DFT results

formula & space group & method & result \\
\hline
half-Heusler LuPtBi & - & BEEF-vdW & volume of the conventional unit cell (Z = 4) 304.6 Å³ \\
cubic YAu5 & F-43m, #216 & MACE-MPA-0 (machine-learned potential) & volume of the conventional unit cell 477.1 Å³; number of atoms in the cell 24; volume per atom 19.88 Å³ \\
cubic AuZnAs & F-43m, #216 & DFT (r2SCAN) & volume of the conventional unit cell 230.1 Å³; number of atoms in the cell 12 \\
tetragonal ZrTiNb2Ni4Si8 & I4mm, #107 & DFT (r2SCAN) & conventional cell volume 448.6 Å³; number of formula units Z 2 \\
Mg2CdZnSe4 & P-4m2 & DFT (r2SCAN) & volume of the conventional unit cell 207.8 Å³; number of formula units Z 1 \\
MgZnSSe & R3m & DFT (r2SCAN) & unit cell volume (hexagonal axes, 24 atoms) 546.1 Å³ \\
tetragonal ScNiC2 & P4/nmm, #129 & DFT (PBE) & volume of the conventional unit cell 82.56 Å³; number of formula units Z 2 \\
MgGeN2 & P3m1 & DFT (PBEsol) & cell volume V (Z = 1) 47.88 Å³ \\